1. InSbTe$_4$ (C2/m): HSE06 hybrid DFT theoretical band gap 0.00 eV